Task: estimate the HSE06 result for the (10-10) face of hexagonal Na3Bi in P63/mmc, no. 194 (terminated by half a layer of Na over Na2Bi, from the bulk band edges).
Answer: surface EA 2.70 eV

Task: estimate the r2SCAN+U shifted to the HSE06 gap result for trigonal Sr3Ta2VO9 in P-3m1, no. 164.
Answer: refractive index in the long-wavelength limit 2.41, high-frequency relative permittivity 5.82, 589 nm refractive index 3.74, static electronic birefringence 0.094, refractive-index anisotropy at 589 nm 1.004 and direct absorption edge (α = 1 μm⁻¹) 2.01 eV

Task: estimate the r2SCAN result for orthorhombic LaNi5Cu7 in Imm2, no. 44.
Answer: g(EF) 0.58 per eV per atom

Q: What does MACE-MPA-0 (machine-learned potential) give for orthorhombic MgCdSSe in Pmc21, no. 26?
A: The volume is 26.7 Å^3/atom.

Q: What does r2SCAN+SOC give for conduction-band electrons in rhombohedral RhBO3 in R-3c, no. 167 (remark: The undoped crystal's own electrons and holes change the coefficient by 10 μV/K or more up to 10¹⁸ per cm³ at 900 K, and the second set's often at heavier doping and lower temperature too. Those values hang on the gap, and on giving electrons and holes the same relaxation time. r2SCAN usually makes a gap too narrow. HSE06 gives these bands a gap of 3.13 eV)?
A: The max. power factor/τ (T = 300 K) is 29 ×10¹⁰ W/(m K² s), the max. power factor/τ (T = 600 K) is 60 ×10¹⁰ W/(m K² s) and the max. power factor/τ (T = 900 K) is 74 ×10¹⁰ W/(m K² s).

Q: What does r2SCAN with hybrid band edges give for the amorphous Zr0.7Si0.3O2/4H-SiC insulator-semiconductor interface (remark: a learned potential made the glass)?
A: The valence band lineup (semiconductor measured from the insulator) is 2.20 eV.

Task: estimate the r2SCAN result for tetragonal Na4UO5 in I4/m, no. 87.
Answer: root-mean-square displacement of Na along one axis at 298 K 0.111 angstrom, root-mean-square displacement of U along one axis at 298 K 0.068 angstrom and root-mean-square displacement of O along one axis at 298 K 0.091 angstrom

Task: estimate the r2SCAN+rVV10 result for the (100) surface of rock-salt YBi in Fm-3m (ending in YBi over YBi).
Answer: surface energy γ 0.69 J/m²

Q: What does HSE06 give for the Si_As defect in orthorhombic Ca5Ga2As6 in Pbam, no. 55 (4h site at (0.02, 0.41, 0.5)) (remark: further charges may be stable)?
A: The (0/+) CTL above the VBM is 0.03 eV, the (0/+) CTL below the CBM is 0.67 eV, the (-/0) CTL above the VBM is 0.46 eV and the (-/0) CTL below the CBM is 0.24 eV.

Task: estimate the r2SCAN+rVV10 result for C2H7ClN4O4S in P-1.
Answer: me* at 5° from [1−1−1] 1.6 m0 and electron eff. mass (22° off the (100) normal) 5.8 m0

Task: estimate the r2SCAN result for monoclinic Co2Sn3 in C2/c, no. 15.
Answer: Co spin moment magnitude (with SOC) 0.63 Bohr magnetons

Q: What does rVV10 give for SnGe2S4Te2 in Cm?
A: The density of states within about 0.2 eV of the Fermi energy is 0.300 states/eV per atom.

Task: estimate the r2SCAN result for tetragonal PbBi2Nb2O9 in I4/mmm, no. 139.
Answer: bandgap pressure coefficient αP 3.9 meV/GPa, computed bandgap volume deformation potential αV -0.49 eV and bulk modulus of elasticity 125 GPa

Task: estimate the r2SCAN+rVV10 result for tetragonal Cs2IrI2Br4 in I4/mmm, no. 139.
Answer: free-carrier plasma frequency 1.22 eV, root-mean-square Fermi velocity 1.91 ×10⁵ m/s, bulk resistivity × electron mean free path 66.5 ×10⁻¹⁶ Ω m², minimum unscreened plasma frequency 1.15 eV, max. plasma freq. 1.36 eV and ρ0λ along the best axis 53.2 ×10⁻¹⁶ Ω m²

Task: estimate the r2SCAN result for Ba3AlHO4 in Pnma.
Answer: phonon free energy at 50 K 60 meV atom⁻¹, phonon free energy at 100 K 57 meV atom⁻¹, phonon free energy at 200 K 43 meV atom⁻¹, phonon free energy at 298 K 20 meV atom⁻¹, phonon free energy at 600 K -85 meV atom⁻¹ and phonon free energy at 1000 K -281 meV atom⁻¹

Q: What does PET-OMAD-S (machine-learned potential) give for HfTeH2 in R3m?
A: The volume is 13.3 Å^3/atom.

Task: estimate the r2SCAN result for the (001) face of monoclinic Cs2Na2SnSi11As10P2 in Pm, no. 6.
Answer: surface energy γ 0.26 J/m²

Q: What does r2SCAN give for Ni3Ir in C2/m?
A: The g(EF) is 1.02 per eV per atom.

Task: estimate the r2SCAN result for tetragonal Cs2SnGe in I-4c2, no. 120.
Answer: B0 13 GPa

Q: What does r2SCAN give for monoclinic Ag2ZnZr2F14 in C2/m, no. 12?
A: The absolute value of the nuclear quadrupole coupling constant of zirconium is 9.53 MHz and the Zr NQR frequency ν_NQR (highest line) is 2.58 MHz.

Q: What does r2SCAN give for cubic Sc6Ni16Al7 in Fm-3m, no. 225?
A: The dNN(Ni–Al) is 2.37 angstrom and the dNN(Sc–Ni) is 2.75 angstrom.

Task: estimate the LDA result for hexagonal W3SnSe8 in P-6m2, no. 187.
Answer: density of states within about 0.4 eV of the Fermi energy 0.192 states/eV per atom

Task: estimate the HSE06 result for interstitial H in amorphous HfSiO4 (mean over sites) (remark: this method missed its lab check; a learned potential made the glass).
Answer: vertical level position in the gap measured from EV, charge change -1 to 0 0.21 eV and vertical defect level below Ec, charge state -1 to 0 5.78 eV

Q: What does r2SCAN give for CoPd2Te2 in Ibam?
A: The volume is 18.4 Å^3/atom.

Q: What does r2SCAN give for Sr2Au7Ge in P-4m2?
A: The absolute value of the nuclear quadrupole coupling constant of germanium is 45.5 MHz and the Ge NQR frequency ν_NQR (highest line) is 7.59 MHz.

Task: estimate the r2SCAN+rVV10 result for Rb4Au6S5 in P-62c.
Answer: energy above the convex hull 0.0 meV atom⁻¹, cohesive energy of the solid 3.49 eV/atom, density 6.70 g cm⁻³ and ΔEf with SOC -0.700 eV/atom

Task: estimate the r2SCAN result for In in Cmcm.
Answer: imaginary part of the interband dielectric function at 3 eV 3.8 and imaginary part of the interband dielectric function at 5 eV 1.0

Task: estimate the r2SCAN result for LaRu3Si2 in P6/mmm.
Answer: reflectivity for light of wavelength 450 nm 49 %, reflectivity for light of wavelength 550 nm 46 %, reflectivity for light of wavelength 633 nm 49 % and reflectivity for light of wavelength 650 nm 49 %

Task: estimate the r2SCAN result for tetragonal Y2InGa9 in P4/mmm, no. 123.
Answer: optical dielectric constant (real part, 633 nm) -33 and ε″(633 nm) 31

Task: estimate the HSE06 result for the (110) surface of BeP2 in C2/c (ending in 2 P over BeP, from the bulk band edges).
Answer: surface EA 4.47 eV

Task: estimate the HSE06 result for the (110) face of antifluorite Rb2S (terminated by half a layer of Rb2S over Rb2S, from the bulk band edges).
Answer: surface ionization potential 3.99 eV

Q: What does r2SCAN+SOC give for p-type transport in monoclinic BaSb2B4O12 in C2/c, no. 15 (remark: The holes are so heavy that they may hop rather than move in bands, which the calculation assumes)?
A: The max. power factor/τ (T = 300 K) is 5.4 ×10¹⁰ W/(m K² s), the max. power factor/τ (T = 600 K) is 7.2 ×10¹⁰ W/(m K² s) and the max. power factor/τ (T = 900 K) is 7.2 ×10¹⁰ W/(m K² s).